V₂CAs MAX phase by r2SCAN → V-projected mean phonon frequency 256 1/cm, C-projected mean phonon frequency 584 1/cm, As-projected mean phonon frequency 201 1/cm
Hf₂PdCu₃ [P4mm, tetragonal] by r2SCAN → incompressibility 155 GPa